First-principles data

| formula | space group | functional | result |
|---|---|---|---|
| YTeBr | Pmmn, no. 59 | rVV10 | unit cell volume (Z = 2) 210.2 Å³ |
| La₅Ca₃Te₈ | R3̄m, no. 166 | r2SCAN+rVV10 | unit cell volume (hexagonal axes, 48 atoms) 1583 Å³ |
| half-Heusler lithium zinc arsenide | F4̄3m, no. 216 | GGA-PBE | unit cell volume (Z = 4) 213.3 Å³ |
| HoSBr | Pmmn, no. 59 | r2SCAN+rVV10 | unit cell volume 171.1 Å³; number of atoms in the cell 6 |